Calculated properties

According to r2SCAN+rVV10, SnBi2Te5 (space group R-3m, #166) has a mass per unit volume of 7.24 g/cm³, an energy above the convex hull of competing phases of 32 meV/atom, a cohesive energy (E_coh) of 2.85 eV per atom and an electronic DOS g(E_F) of 0.14 per eV per atom.
According to r2SCAN+rVV10, BiCe2Rb3Se6 (space group C2/m, #12) has an energy above the hull (EAH) of 0.0 meV/atom, a cohesive energy (E_coh) of 4.15 eV per atom, a mass per unit volume of 5.19 g/cm³ and a formation energy with SOC of -1.622 eV per atom.
According to r2SCAN+rVV10, an Au2BaSe2(103) slab (space group I41/amd, #141) (terminated by a half layer of Au, with Se beneath) has a surface formation energy of 0.46 J/m².
At the r2SCAN with HSE06 band edges level, the point defect Mg_Y in YTbRb2O4 (space group P-3m1, #164) shows a PL FWHM (300 K, electron capture, initial charge 0) of 0.65 eV.
According to r2SCAN, Pd8NbTa2 (space group C2/m, #12) has a partial DOS of Ta 5d states at E_F per eV and Ta atom of 1.04, a partial DOS of Nb 4d states at E_F per eV and Nb atom of 1.21 and a partial DOS of Pd 4d states at E_F per eV and Pd atom of 0.25.
According to r2SCAN+rVV10, YAu2Te3 (space group C2/m) has a volume per atom of 28.6 Å3/atom.
According to HSE06 + spin-orbit coupling, CrB-type ZrSi has an intrinsic electrical conductivity in the a direction divided by the relaxation time at 300 K of 250 ×10¹⁸ per Ω m s, an intrinsic electrical conductivity in the a direction divided by the relaxation time at 600 K of 250 ×10¹⁸ per Ω m s, an intrinsic electrical conductivity in the a direction divided by the relaxation time at 900 K of 250 ×10¹⁸ per Ω m s, a conductivity-to-relaxation-time ratio (undoped, b direction, 300 K) of 280 ×10¹⁸ per Ω m s, a conductivity-to-relaxation-time ratio (undoped, b direction, 600 K) of 280 ×10¹⁸ per Ω m s and a conductivity-to-relaxation-time ratio (undoped, b direction, 900 K) of 280 ×10¹⁸ per Ω m s.
According to r2SCAN+rVV10, InCe3K3Se8 (space group R-3m, #166) has a potassium 3p occupation number per atom of 6.0, an occupied K 3p band center relative to the Fermi level of -13.82 eV, a cerium 5d occupation number per atom of 1.9, a cerium 4f occupation number per atom of 1.2 and an indium 5s occupation number per atom of 1.0.
At the r2SCAN level, an Er3Si5 contact on Si (110), with P segregated at the interface shows an interface energy E_int of 0.25 J/m².
At the r2SCAN level, UErC2 (space group R-3m, #166) shows a shear modulus G of 84 GPa and an elastic modulus of 213 GPa.
At the r2SCAN+rVV10 level, ordered Hf0.5Ti0.5Te2 (space group P2/m, #10) shows a DOS at E_F with SOC of 0.36 per eV per atom.
According to rev-vdW-DF2, a Bi3Sb(10-17) slab (space group R3m, #160) has a surface formation energy of 0.42 J/m².
At the HSE06 level, CrNa4O5 (space group I4, #79) shows a calculated E_g^dir of 2.63 eV and a bandgap calculated with spin–orbit coupling (SOC) of 2.58 eV.
At the r2SCAN level, Sr2Be2SnO6 (space group R-3m) shows an average Sr Bader charge of 1.63 e, an average Be Bader charge of 1.74 e, an average Sn Bader charge of 2.60 e and an average O Bader charge of -1.56 e.
At the r2SCAN+D3(BJ) level, SnGeS2Se2 (space group Cm, #8) (remark: doubtful) shows a direction-averaged hole mass m_h (harmonic mean) of 0.582 m_e.
At the r2SCAN level, Zr4EuLa3O14 (space group R-3m, #166) shows a 300 K effective density of valence-band states N_V of 5e+20 cm^-3, an energy separation to the next valence band of the same spin of 0.08 eV and an absolute energy difference between the majority- and minority-spin VBMs of 0.22 eV.